{"formula": "SrCuMnGe2", "sg": "No. 119", "case": "+3% uniaxial strain along [001]", "xc": "TM", "remark": "doubtful: the cell isn't fully relaxed", "calculated band gap [eV]": 0.00}